Calculated properties

r²SCAN run on ZnNa2KH5 (space group Immm), -1.5% biaxial strain in the (001) plane finished: softest optical mode frequency at q = 0 (negative if unstable) = 83.52 cm⁻¹, average high-frequency dielectric constant = 3.836, directionally averaged long-wavelength refractive index = 1.958
PBEsol run on InRhZr4 (space group P4/mmm) finished: softest optical mode frequency at q = 0 (negative if unstable) = 76.36 cm⁻¹
HSE06+D3 run on BaSeSO6 (space group R3) finished: softest optical mode frequency at q = 0 (negative if unstable) = 37.27 cm⁻¹
MACE-MPA-0 (machine-learned potential) run on Ni2YbSi2 (space group I4/mmm), +1.5% biaxial strain in the (100) plane, other dimensions held finished: softest optical mode frequency at q = 0 (negative if unstable) = 120.9 cm⁻¹
r²SCAN+rVV10 run on GeSn3S7Se (space group P3m1) finished: softest optical mode frequency at q = 0 (negative if unstable) = 17.44 cm⁻¹
PBEsol run on Ag2Tl2Rb3CsTe4 (space group Pm) finished: softest optical mode frequency at q = 0 (negative if unstable) = 21.32 cm⁻¹, average high-frequency dielectric constant = 7.280, directionally averaged long-wavelength refractive index = 2.698
r²SCAN run on Hg2CdTe3 (space group I-4m2) finished: softest optical mode frequency at q = 0 (negative if unstable) = 19.79 cm⁻¹
PBEsol run on Pt2Mo (space group Immm), +1.6% biaxial strain in the (100) plane, other dimensions held finished: softest optical mode frequency at q = 0 (negative if unstable) = 102.2 cm⁻¹